DFT results

[LDA] triclinic As3SeS2Cl3 [P1], P1-ordered, unlike-pair fraction 40% (remark: doubtful: it includes the strain energy of another functional's geometry): ΔE relative to the R3 configuration = 85.24 meV atom⁻¹